DFT results

compound; symmetry; system; functional; result
monoclinic InGaZnO₄; P2/m; F replacing O next to F replacing O, chemically ordered alloy; r²SCAN; "lowest total energy found for defects 4.42 Å apart minus that of the nearest pair in the +2 charge state 0.09 eV; lowest total energy found for defects 4.47 Å apart minus that of the nearest pair in the +2 charge state 0.06 eV"
m-HfO₂; -; Sc replacing Hf next to Ca replacing Hf; r²SCAN; lowest total energy found for defects 4.54 Å apart minus that of the nearest pair in the -3 charge state -0.08 eV